First-principles data

When Ni2SbAs in Pbcm is calculated with r2SCAN, the average Bader volume of Ni is 11.8 Å³, the average Bader volume of Sb is 20.8 Å³ and the average Bader volume of As is 18.0 Å³.
When Cs₃Ca₂USe₆ in C2/m, monoclinic is calculated with r²SCAN+rVV10, the average Bader volume of Cs is 37.4 Å³, the average Bader volume of Ca is 14.3 Å³, the average Bader volume of U is 19.8 Å³ and the average Bader volume of Se is 38.5 Å³.
We ran r2SCAN on LaIr₂Al₅ in Immm, orthorhombic and found that its average Bader volume of La is 22.6 Å³, its average Bader volume of Ir is 38.4 Å³ and its average Bader volume of Al is 9.8 Å³.
We ran r2SCAN on Ba₂Y₃Si₂O₈F₅ in Pba2, orthorhombic and found that its average Bader volume of Ba is 24.3 Å³, its average Bader volume of Y is 12.1 Å³, its average Bader volume of Si is 2.8 Å³, its average Bader volume of O is 15.3 Å³ and its average Bader volume of F is 14.6 Å³.
When Ti₆AlAs₂ in P6̄2m, hexagonal is calculated with r2SCAN, the average Bader volume of Ti is 12.7 Å³, the average Bader volume of Al is 21.7 Å³ and the average Bader volume of As is 24.4 Å³.
When Ni₈Pt in I4/mmm, tetragonal is calculated with r2SCAN, the average Bader volume of Ni is 10.5 Å³ and the average Bader volume of Pt is 16.3 Å³.
We ran r²SCAN+rVV10 on Tl₃U₂NpSe₆ in C2/m, monoclinic and found that its average Bader volume of Tl is 31.2 Å³, its average Bader volume of U is 22.6 Å³, its average Bader volume of Np is 22.4 Å³ and its average Bader volume of Se is 33.2 Å³.
We ran r²SCAN+rVV10 on Rb₂PbI₂Br₂ in I4/mmm, tetragonal and found that its average Bader volume of Rb is 32.9 Å³, its average Bader volume of Pb is 23.9 Å³, its average Bader volume of I is 63.3 Å³ and its average Bader volume of Br is 40.9 Å³.
When V2RhPt5 in Amm2 is calculated with r2SCAN, the average Bader volume of V is 9.0 Å³, the average Bader volume of Rh is 14.7 Å³ and the average Bader volume of Pt is 16.7 Å³.
We ran r2SCAN on Ti₂PtGa in P4/mmm, tetragonal and found that its average Bader volume of Ti is 10.7 Å³, its average Bader volume of Pt is 24.0 Å³ and its average Bader volume of Ga is 16.6 Å³.
We ran r2SCAN on Ti₂Pt₉Cu in P4/mmm, tetragonal and found that its average Bader volume of Ti is 8.7 Å³, its average Bader volume of Pt is 16.7 Å³ and its average Bader volume of Cu is 10.3 Å³.
We ran r²SCAN+U on Ba₃FeF₉ in Pnma, orthorhombic and found that its average Bader volume of Ba is 23.7 Å³, its average Bader volume of Fe is 7.1 Å³ and its average Bader volume of F is 15.2 Å³.
We ran r2SCAN on Ca₂Ga₂O₅ in Ima2, orthorhombic and found that its average Bader volume of Ca is 11.5 Å³, its average Bader volume of Ga is 8.0 Å³ and its average Bader volume of O is 13.9 Å³.
We ran r2SCAN on HoB₆ in Pm3̄m, cubic and found that its average Bader volume of Ho is 15.7 Å³ and its average Bader volume of B is 8.7 Å³.
We ran r2SCAN on RhPtZn in Pm, monoclinic and found that its average Bader volume of Rh is 15.1 Å³, its average Bader volume of Pt is 16.8 Å³ and its average Bader volume of Zn is 10.3 Å³.
We ran r2SCAN on Cr₂AlC in R3m, rhombohedral and found that its average Bader volume of Cr is 11.2 Å³, its average Bader volume of Al is 13.2 Å³ and its average Bader volume of C is 9.4 Å³.